DFT results

r²SCAN run on C2MoSi (P3m1, No. 156) finished: cell volume (8 atoms) = 92.34 Å³, volume per atom = 11.54 Å³